First-principles data

Y6Bi3SbTe2 [No. 12] / r2SCAN+rVV10 / mean Bader basin volume (Y) 17.3 Å³ / mean Bader basin volume (Bi) 43.8 Å³ / mean Bader basin volume (Sb) 43.0 Å³ / mean Bader basin volume (Te) 42.0 Å³
Ho4Zr3O12 [No. 2] / r2SCAN shifted to the HSE06 gap (remark: 4f levels left out) / onset of direct absorption at 1 per μm 5.99 eV / calculated onset above band gap 0.16 eV / onset of direct absorption at 10 per μm 6.33 eV / direct absorption at 589 nm 0.00 per μm / efficiency of an ideal solar cell 0.5 μm thick by direct absorption 0.0 %
ordered Sr0.5Ca0.5HfO3 [No. 123] / MACE-MPA-0 (machine-learned potential) (remark: without LO-TO splitting) / highest zone-center phonon 825 cm-1
CaLa2AlO [P4/mmm] / r²SCAN / formation energy -1.44 eV/atom
Li2BaMg2Si2 [No. 166] / r²SCAN / shear modulus 34.5 GPa / Young's modulus 81.3 GPa / Poisson ratio 0.18 / density 2.70 g/cm³ / hydrostatic bulk modulus 42.0 GPa / universal anisotropy index 0.32
CdZn7S7Se [P3m1] / r²SCAN / lowest optical phonon at the zone centre (negative if imaginary) 27.01 cm⁻¹ / mean lattice thermal conductivity at 300 K 8.460 W/(m K) / lattice thermal conductivity across the c axis at 300 K 9.779 W/(m K) / mean lattice thermal conductivity at 300 K with a single isotope of each element 8.841 W/(m K)
NaSbS2 [C2/m] / r²SCAN / mean Bader basin volume (Na) 9.4 Å³ / mean Bader basin volume (Sb) 22.3 Å³ / mean Bader basin volume (S) 31.3 Å³
Y8Pd2Au [C2/m] / r²SCAN / field gradient Vzz (Pd) -12.0 ×10²¹ V/m² / field gradient's asymmetry (Pd) 0.80 / quadrupole coupling size (Pd) 191 MHz / highest NQR line (Pd) 52.3 MHz